r²SCAN gives ordered YGe0.75Si0.25 in Pmm2 a real part of the dielectric function at 633 nm of 7.0 and a dielectric loss factor ε″ at 633 nm wavelength of 12. evGW0 gives AgBSe2 in I-42d a computed energy gap of 2.9 eV. r2SCAN+rVV10 predicts that Fm-3m Th(100) on Fm-3m PrN(100) (remark: this method failed a lab check: work of separation) has a work of separation of 2.44 J m⁻². r2SCAN+U predicts that ZnMnO(PO4) in C2/c has a D_calc of 4.25 g/cc. r²SCAN predicts that Mn3Ge in Pm-3n has an ε″ (interband, 3 eV) of 15 and an ε″ (interband, 5 eV) of 9.9. HSE06 + SOC predicts that holes in the valence band of Na2TeO4 in Pbcn (remark: The holes are so heavy that they may hop rather than move in bands, which the calculation assumes) has a Seebeck coefficient at 600 K and a carrier concentration of 1e+18 cm⁻³ of 784 μV/K, a Seebeck coefficient at 600 K and a carrier concentration of 1e+19 cm⁻³ of 586 μV/K, a Seebeck coefficient at 600 K and a carrier concentration of 1e+20 cm⁻³ of 388 μV/K and a Seebeck coefficient at 600 K and a carrier concentration of 1e+21 cm⁻³ of 195 μV/K. r²SCAN predicts that a chemically disordered alloy of BiV0.75As0.25O4 in I41/a has a V/N of 13 A^3/atom. r2SCAN+rVV10 with HSE06 band edges gives the point defect v_{F} in C20H4F10O6 in P21/c (4e site (0.1, 0.03, 0.67)) a (+1/0) CTL above the VBM of 0.49 eV, a (+1/0) CTL below the CBM of 4.17 eV, a (0/-1) CTL above the VBM of 3.25 eV and a (0/-1) CTL below the CBM of 1.41 eV. r2SCAN+rVV10 predicts that Fr2S3 in Cmc21 has a V/N of 35 A^3/atom. r²SCAN predicts that Cu2GaS3 in Cc has a density of states at the Fermi energy of 0.50 per eV per atom. r²SCAN predicts that the (10-11) surface of KAsF6 in R-3 (ending in half a plane of K over F, from the bulk band edges) has a surface ionization potential of 8.2 eV. GGA-PBEsol predicts that Mn5FeCo4 in P4/mmm has a bulk modulus K of 231 GPa. r2SCAN+U gives Ba2CaCuMn2F14 in C2/c (300 K) a grain-interior phonon thermal conductivity parallel to a at 100 nm grain size of 0.96 W/mK, a lattice thermal conductivity along the b axis within a single 100 nm grain of 1.2 W/mK and a lattice thermal conductivity κL of an individual 100 nm crystallite along the c axis of 1.1 W/mK. LDA gives a (110) slab of LaIn (roughly 14 Å in thickness, outermost In sites occupied by Cd) a DOS near EF (about ±0.2 eV) of 1.067 states/eV per atom. r2SCAN+rVV10 predicts that Ba5Sb2P in C2/c has a K/G of 2.13, a vl of 3.06 km s⁻¹, a transverse wave speed cT of 1.65 km s⁻¹, a mean acoustic wave velocity of 1.84 km s⁻¹, a θ_Debye of 157 K and a minimum lattice contribution to the thermal conductivity of 0.29 W/mK. GGA-PBEsol gives Ir4Rh3 in I4/mmm (remark: without LO-TO splitting) an ω_max(Γ) of 225 1/cm. HSE predicts that Ca2Si3O8 in C2/m has a cell length a of 11.01 Å, a cell parameter along the b axis of 5.580 Å, a unit-cell edge length c of 4.667 Å, a D_calc of 3.597 g/cc, an average nearest-neighbour interatomic distance of 1.834 Å and a cell angle beta (conventional cell) of 109.6 °. HSE gives C32H28N2O6S2 in P-1 a computed lowest direct bandgap of 3.12 eV and a computed energy gap including spin-orbit interaction of 3.10 eV. GGA-PBEsol predicts that K2TeO4 in I4/mmm (remark: without LO-TO splitting) has an ω_max(Γ) of 712 1/cm. r²SCAN predicts that ordered CuTe0.5S1.5 in Cc has a K/G of 2.45, a vl of 4.19 km s⁻¹, a transverse wave speed cT of 2.16 km s⁻¹, a mean acoustic wave velocity of 2.41 km s⁻¹, a θ_Debye of 264 K and a minimum lattice contribution to the thermal conductivity of 0.64 W/mK. r²SCAN gives the 119Sn Mössbauer spectrum of Mn3SnN antiperovskite a Sn Mössbauer isomer shift with respect to CaSnO3 or SnO2 of 1.76 mm/s, a ΔEQ(Sn) of -0.39 mm/s, a Vzz(Sn) of 4.65 ×10²¹ V/m² and an EFG asymmetry (Sn) of 0.00. r2SCAN+rVV10 predicts that C12H19N3O5 in C2 has a number of 2p electrons per carbon atom in filled states of 2.6, a mean energy of the filled carbon 2p states measured from the valence band edge of -5.14 eV, a number of 1s electrons per hydrogen atom in filled states of 0.6, a mean energy of the filled hydrogen 1s states measured from the valence band edge of -5.36 eV, a number of 2p electrons per oxygen atom in filled states of 4.7 and a mean energy of the filled oxygen 2p states measured from the valence band edge of -3.54 eV. r2SCAN with HSE06 band edges gives the point defect S_{F} in ZnTaO3F in P-1 (under the most favorable growth conditions for the defect) (remark: further charges may be stable) a formation energy at the VBM for charge state +3 of -4.82 eV, a formation energy at the VBM for charge state +2 of -2.03 eV, a formation energy at the VBM for charge state 0 of 2.69 eV and a formation energy at the VBM for charge state -1 of 5.40 eV. GGA-PBEsol predicts that BaMg2Cu2 in I4/mmm (same cell size and shape as CaMg2Cu2) (remark: without LO-TO splitting) has an ω_max(Γ) of 302 1/cm.